{"formula": "Cs2Pd3Se4", "sg": "Fmmm, orthorhombic", "xc": "MACE-MPA-0 (machine-learned potential)", "unit cell volume [Å³]": 1086, "number of formula units Z": 4}
{"formula": "β-B2O3", "sg": "Cmc21", "xc": "r2SCAN+rVV10", "unit cell volume (20 atoms) [Å³]": 147.6}
{"formula": "CaZn2N2", "sg": "P-3m1, trigonal", "xc": "r2SCANh", "unit cell volume [Å³]": 61.05, "number of formula units Z": 1}
{"formula": "Cs2CeI6", "sg": "P-3m1, trigonal", "xc": "HSE06 hybrid DFT", "unit cell volume [Å³]": 444.8, "number of atoms in the cell": 9}